First-principles data

When potassium neodymium tetraphosphate [P21, no. 4] is calculated with r2SCAN (remark: 4f levels left out), the band gap pressure coefficient is 73.1 meV/GPa, the calculated volume deformation potential of the band gap aV is -3.49 eV, the calculated V(∂Eg^dir/∂V) is -3.02 eV and the bulk modulus B is 47.8 GPa. We ran r2SCAN+rVV10 on EuRbAsS3 [P21/c, no. 14] and found that its band gap pressure coefficient is -22.9 meV/GPa, its calculated volume deformation potential of the band gap aV is 0.60 eV, its calculated V(∂Eg^dir/∂V) is 0.55 eV, its d ln M/d ln V is 0.01 and its bulk modulus B is 26.2 GPa.